wurtzite-derived Zn3WN4 (001), terminated by 3 N over Zn3W, from the bulk band edges / r2SCAN / surface ionization energy 6.58 eV
BaCaMgF6 (10-12) in P-31c, No. 163, terminated by F over 2 F, from the bulk band edges / HSE06 / surface ionization energy 9.77 eV
MgMo3S4 (010) in P-1, No. 2 / r2SCAN+rVV10 / surface ionization energy 4.91 eV
BaPr2MnS5 (102) in I4/mcm, No. 140, terminated by Pr over S, from the bulk band edges / r2SCAN (remark: 4f levels left out) / surface ionization energy 4.88 eV
MgB7 (110) in Imma, No. 74, terminated by half a layer of Mg over 2 B, from the bulk band edges / r2SCAN / surface ionization energy 5.19 eV
ordered Mg0.5Cd0.5O (01-12) in R-3m, No. 166, terminated by O over MgCd, from the bulk band edges / r2SCAN / surface ionization energy 7.77 eV
Cs2Ga2As2O, slab cut parallel to the (110) plane, ~8 Å thick, indexed on the ordered crystal's axes, outermost Cs replaced by Tl / HISS / ionization potential 5.10 eV
CuInSnSe4 (001) in I-4, No. 82, terminated by 2 Se over CuIn, from the bulk band edges / r2SCAN+rVV10 / surface ionization energy 5.53 eV